First-principles data

Crystal	Space group	System	Functional	Remark	Formation energy with Fermi level in mid gap [eV]
CdSe5Zn4	I-4m2	Cd vacancy (VCd), in the growth environment that most promotes this defect	r2SCAN with HSE06 band edges	-	1.05
AgGaS2	Pna21	Ga vacancy, in the growth that favours it most	r2SCAN with HSE06 band edges	further charges may be stable	2.10
Ag2GeHgS4	Pc	Ag on the Hg site (AgHg), in the growth environment that most promotes this defect	r2SCAN with HSE06 band edges	further charges may be stable	0.08
Cd2HgTe3	Cmc2_1	N substitutional on Te (NTe), 8b site (0.17, 0.33, 0.87), under growth conditions most favorable to the defect	r2SCAN+rVV10 with HSE06 band edges	-	3.66
AlK2LiP2	Ibam	K on the Li site (KLi), in the growth environment that most promotes this defect	r2SCAN with HSE06 band edges	-	1.27
GeSnTe2	R3m	Te on the Ge site (TeGe), in the growth environment that most promotes this defect	r2SCAN+rVV10 with HSE06 band edges	further charges may be stable	0.83
DyAl3Cl12	P3112	interstitial H, in the growth that favours it most	r2SCAN+rVV10 with HSE06 band edges	-	2.15
N2O3Zr3	Cmcm	Dy substitutional on Zr (DyZr), growth environment most conducive to this defect, lattice site 4c (0, 0.19, 0.25)	r2SCAN with HSE06 band edges	further charges may be stable	1.35
double perovskite La2MgO6Ti	-	Ti on the Mg site (TiMg), in the growth environment that most promotes this defect	r2SCAN with HSE06 band edges	-	-2.99
Pb2ZrTiO6	R3m	Cl on O's site, site 9b at 0.17 0.83 0.29, in the growth that favours it most	r2SCAN with HSE06 band edges	further charges may be stable	2.03
wurtzite BeSe	P63mc	Br on Se's site, in the growth that favours it most	r2SCAN with HSE06 band edges	-	1.36
Al3As4Ga	P-43m	C substitutional on As (CAs), in the growth environment that most promotes this defect	r2SCAN with HSE06 band edges	-	1.23
AgCuHgSiS4	I-4	Hg vacancy, in the growth that favours it most	r2SCAN with HSE06 band edges	further charges may be stable	1.21
MoSSe	P-6m2	Se vacancy (VSe), in the growth environment that most promotes this defect	r2SCAN+rVV10 with HSE06 band edges	-	1.59
Cl6Cs2LiSc	R-3m	Gd substitutional on Li (GdLi), in the growth environment that most promotes this defect	r2SCAN+rVV10 with HSE06 band edges	further charges may be stable	-2.36
K2Te	Fm-3m	Te vacancy, in the growth that favours it most	r2SCAN+rVV10 with HSE06 band edges	further charges may be stable	-0.14